[HSE06] Si2N2O glass, Sn replacing Si (Sn_Si), mean over sites (remark: this method missed its lab check in oxides; a learned potential made the glass): vertical charge transition level above the VBM, charge -1 to 0 = 1.88 eV, EC − Et, vertical transition -1 → 0 = 2.80 eV, vertical charge transition level above the VBM, charge -2 to -1 = 1.87 eV, EC − Et, vertical transition -2 → -1 = 2.91 eV
[HSE06] Si4N2O5 glass, Co replacing Si (Co_Si), mean over sites (remark: this method missed its lab check in oxides; a learned potential made the glass; HSE06 spreads holes too much in silica; only 3 of 6 sites gave a value): vertical charge transition level above the VBM, charge -1 to 0 = 0.60 eV, EC − Et, vertical transition -1 → 0 = 5.15 eV